Calculated properties

Q: What does r2SCAN meta-GGA give for BaRh<sub>4</sub>Si<sub>4</sub> [I4/m, tetragonal]?
A: The bulk modulus B<sub>0</sub> is 143 GPa.